Computed values

Pt8Co5Fe3 (No. 38) by EAM (force field) → unit cell volume 411.3 Å³, number of atoms in the cell 32, volume per atom 12.85 Å³
ZrHfSi2O8 (No. 21) by r²SCAN → unit-cell volume 271.5 Å³, number of formula units Z 2, volume per atom 11.31 Å³
Pd3La7 (No. 186) by BEEF-vdW → unit-cell volume (Z = 2) 628.4 Å³
FrAg3S2 (P-3m1) by GGA-PBEsol → volume of the conventional unit cell 186.6 Å³, number of atoms in the cell 6, volume per atom 31.10 Å³
BiAs3S2Te4 (No. 160) by HSE06+D3(BJ) → volume of the conventional unit cell (hexagonal axes) 742.7 Å³, number of atoms in the cell 30, volume per atom 24.76 Å³
beta-yttrium disilicate by PET-OMAD-S (machine-learned potential) → unit cell volume (Z = 2) 285.0 Å³
MgTeCl6 (No. 148) by r2SCAN+rVV10 → unit-cell volume (hexagonal axes, 48 atoms) 1271 Å³
Re2NbTaSi8 (No. 2) by GGA-PBE → unit cell volume 166.5 Å³, number of formula units Z 1, volume per atom 13.88 Å³
Ga2Be2MgN4 (No. 164) by r²SCAN → unit cell volume (9 atoms) 83.16 Å³
VPbGe2 (No. 123) by PET-OMat-S (machine-learned potential) → cell volume (4 atoms) 98.13 Å³, volume per atom 24.53 Å³
Ca3K2Ge8 (No. 6) by r²SCAN → unit cell volume 353.2 Å³, number of atoms in the cell 13
B20 RuGe (P213) by r2SCAN+rVV10 → unit cell volume (Z = 4) 113.2 Å³
cubic V4GaSe8 by r²SCAN → volume of the conventional unit cell 1062 Å³, number of atoms in the cell 52
GeSb2Se4 (No. 119) by GGA-PBEsol → unit-cell volume 355.6 Å³, number of formula units Z 2
AlGaPdRu (No. 216) by DFT-LDA → unit cell volume 213.4 Å³, number of atoms in the cell 16, volume per atom 13.34 Å³
CuKRbBr4 (No. 11) by r2SCAN+U+rVV10 → unit cell volume 443.9 Å³, number of formula units Z 2